Calculations on AgAu7In2Sn2 (I4/mmm, No. 139) with r2SCAN meta-GGA yield a volume of 22.4 Å³ per atom.

Calculations on BeHg3Te3S (R3m, No. 160) with DFT (PBEsol) yield a volume of 28.5 Å³ per atom.

With r2SCAN meta-GGA, we obtain for Ca3Pd4 (R-3, No. 148) a volume of 20.6 Å³ per atom.

Calculations on Hf3Ti3CoSeS (P-6, No. 174) ((0001) biaxial strain, ε = -1.6%) with DFT (PBEsol) yield a volume of 15.6 Å³ per atom.

Calculations on Al2SnS4 (C2/c, No. 15) with HSE06 hybrid DFT yield a volume of 23.1 Å³ per atom.

Calculations on yttrium pentaphosphide (P21/m, No. 11) (uniaxial [010] strain of -0.8%) with HSE06 hybrid DFT yield a volume of 20.1 Å³ per atom.

Calculations on Sc7SnS5 (Cmcm, No. 63) with r2SCAN meta-GGA yield a volume of 19.1 Å³ per atom.

With r2SCAN meta-GGA, we obtain for TaW4Mo5 (P4/mmm, No. 123) a volume of 15.9 Å³ per atom.

With r2SCAN+U+rVV10, we obtain for CoSbF6 (P-3, No. 147) a volume of 13.6 Å³ per atom.

With DFT (PBEsol), we obtain for Pb2SeS (P4/mmm) (-0.75% biaxial strain in the (001) plane) a volume of 26.7 Å³ per atom.

Calculations on LaPd4Cu (Cmmm) with r2SCAN meta-GGA yield a volume of 17.8 Å³ per atom.

Calculations on Pd12Pt3In (P4/mmm, No. 123) with r2SCAN meta-GGA yield a volume of 15.2 Å³ per atom.